Calculated properties

| Crystal | Symmetry | Theory | Magnetic moment [μB/formula unit] |
|---|---|---|---|
| MgHfZn2 | R3m | r²SCAN | 0.31 |